Computed values

Within DFT (LDA), Hf2PdIn in P4/mmm (lattice parameters set to Hf2CuIn values) is found to have a density of electronic states g(E) within roughly 0.2 eV on either side of the Fermi level of 0.708 states/eV per atom and a Fermi-surface average of v_F of 4.190 10⁵ m/s.
Within DFT (LDA), TaS2 in R-3m (pressurized to 0.5 GPa) is found to have a density of electronic states g(E) within roughly 0.2 eV on either side of the Fermi level of 0.533 states/eV per atom.
Ti2PBi in P63/mmc was studied in DFT-r2SCAN, where its density of electronic states g(E) within roughly 0.2 eV on either side of the Fermi level equals 0.384 states/eV per atom.
TaNi5 in P-62m (lattice parameters set to VNi5 values) was studied in BEEF-vdW, where its density of electronic states g(E) within roughly 0.2 eV on either side of the Fermi level equals 0.787 states/eV per atom.
Within DFT-r2SCAN, the (11-20) facet of FeCoPt in P-6m2 (slab thickness = 8.2 Å) is found to have a density of electronic states g(E) within roughly 0.2 eV on either side of the Fermi level of 0.647 states/eV per atom, a spin polarisation of the electronic states near the Fermi level of -57.32 % and a largest local spin magnetic moment μ_spin of 3.175 μ_B.
Within DFT-HSE06, Pd3In2Sn3 in R-3m (pressurized to 20 GPa) is found to have a density of electronic states g(E) within roughly 0.2 eV on either side of the Fermi level of 0.315 states/eV per atom.
Gd2AsN in P4/mmm was studied in DFT-r2SCAN, where its density of electronic states g(E) within roughly 0.2 eV on either side of the Fermi level equals 0.047 states/eV per atom, its spin polarisation of the electronic states near the Fermi level equals 80.61 % and its largest local spin magnetic moment μ_spin equals 6.795 μ_B.
Ru2GeAl in P4/mmm (lattice parameters set to Ru2GeSn values) was studied in DFT-r2SCAN, where its density of electronic states g(E) within roughly 0.2 eV on either side of the Fermi level equals 0.568 states/eV per atom, its Fermi-surface average of v_F equals 4.366 10⁵ m/s, its direction-averaged ω_p equals 6.166 eV, its basal-plane Drude plasma energy ħω_p equals 6.313 eV, its c-axis Drude plasma frequency equals 5.861 eV and its orientation-averaged ρλ product equals 9.480 10⁻¹⁶ Ω m².
The (11-20) facet of In2Ga2PSb3 in R-3m (slab thickness = 7.9 Å) was studied in DFT-PBEsol (remark: doubtful), where its density of electronic states g(E) within roughly 0.2 eV on either side of the Fermi level equals 0.336 states/eV per atom.
Within DFT-HSE06, MgNi4Sb in F-43m is found to have a density of electronic states g(E) within roughly 0.2 eV on either side of the Fermi level of 0.488 states/eV per atom.
Within DFT-PBEsol, Ru3Mo3Al2 in R32 is found to have a density of electronic states g(E) within roughly 0.2 eV on either side of the Fermi level of 0.802 states/eV per atom, a Voigt–Reuss–Hill shear modulus of 93.92 GPa, a VRH Young's modulus of 249.8 GPa, a stiffness matrix element C11 of 357.3 GPa, a stiffness matrix element C12 of 180.6 GPa and a stiffness matrix element C13 of 193.4 GPa.
A (110) thin film of PtAu3 (around 8 Å thick, {100} surface in the parent cubic setting, substitutional Fe on the outermost Au sites) was studied in DFT-PBEsol, where its density of electronic states g(E) within roughly 0.2 eV on either side of the Fermi level equals 1.091 states/eV per atom, its spin polarisation of the electronic states near the Fermi level equals -72.88 % and its largest local spin magnetic moment μ_spin equals 3.123 μ_B.
AlTa3 in Immm was studied in DFT-PBEsol, where its density of electronic states g(E) within roughly 0.2 eV on either side of the Fermi level equals 0.881 states/eV per atom and its Fermi-surface average of v_F equals 3.322 10⁵ m/s.
Within DFT-r2SCAN, LaCu3 in R-3m is found to have a density of electronic states g(E) within roughly 0.2 eV on either side of the Fermi level of 0.606 states/eV per atom, a Fermi-surface average of v_F of 4.423 10⁵ m/s, a direction-averaged ω_p of 4.638 eV, a basal-plane Drude plasma energy ħω_p of 5.214 eV, a c-axis Drude plasma frequency of 3.189 eV and an orientation-averaged ρλ product of 12.26 10⁻¹⁶ Ω m².
Within HSE03, a sheet of InSb2Se (two layers, parallel, Sb over Se) is found to have a density of electronic states g(E) within roughly 0.2 eV on either side of the Fermi level of 0.402 states/eV per atom.
CdNbNi2 in P4/mmm (lattice parameters set to CdNbPt2 values) was studied in DFT-r2SCAN, where its density of electronic states g(E) within roughly 0.2 eV on either side of the Fermi level equals 0.773 states/eV per atom.